Simulation summary

crystal	symmetry	theory	result
ZrSnO₄	#13	r²SCAN	conventional cell volume 146.5 Å³; number of formula units Z 2
MgZnSe₂	#160	LAK	unit cell volume (hexagonal axes) 302.0 Å³; number of formula units Z 3
NiCu₅	#164	PET-OMat-S (machine-learned potential)	unit cell volume (Z = 1) 69.41 Å³
Hf₅CoSn₃	#193	GGA-PBEsol	volume of the conventional unit cell 357.5 Å³; number of atoms in the cell 18; volume per atom 19.86 Å³